Task: estimate the HSE06 result for BiNb3TaN3 (Cm).
Answer: formation energy per atom -0.5 eV per atom

Task: estimate the HSE06 result for CaO2 (Pna21).
Answer: formation energy per atom -2.0 eV per atom
In experiments on CaO2 (I4/mmm), the formation enthalpy is -157.5 kcal/mol.

Task: estimate the r2SCAN+D4 result for C5H4N2O3Se2 (P-1) (remark: doubtful: it includes the strain energy of another functional's geometry).
Answer: formation energy per atom -0.4 eV per atom

Q: What does LDA give for GaCsC9Te2 (Fmmm)?
A: The formation energy per atom is -0.2 eV per atom.

Task: estimate the r2SCAN+rVV10 result for aragonite-type PrBO3.
Answer: formation energy per atom -3.3 eV per atom

Q: What does r2SCAN give for Ga2Ti6C (P-62m)?
A: The formation energy per atom is -0.5 eV per atom.

Q: What does AM05 give for Cu3Sc2YO6 (C2/m)?
A: The formation energy per atom is -2.4 eV per atom.

Task: estimate the r2SCAN+rVV10 result for In4As2S3 (P1).
Answer: formation energy per atom -0.5 eV per atom

Q: What does r2SCAN give for CoNi6Sb (P4/mmm)?
A: The formation energy per atom is 0.0 eV per atom.

Q: What does r2SCAN give for Th2KS4 (P21/m)?
A: The formation energy per atom is -2.0 eV per atom.

Q: What does r2SCAN give for InPt3Pd12 (P4/mmm)?
A: The formation energy per atom is -0.1 eV per atom.

Q: What does r2SCAN give for Ru3LiO8 (P21/c)?
A: The formation energy per atom is -1.2 eV per atom.